Calculated properties

Co2CuAl intermetallic (Fm-3m, #225), lattice parameters set to Rh2CuAl values; PBEsol+DMFT; electronic heat capacity coefficient γ 27.756 mJ/(mol K²)